Au5Ru (space group C2/m) | HSE06 | unit cell volume 202.0 Å³ | number of formula units Z 2
AgBiS2 (space group R-3m) | PBEsol | unit cell volume (hexagonal axes) 254.8 Å³ | number of formula units Z 3 | volume per atom 21.23 Å³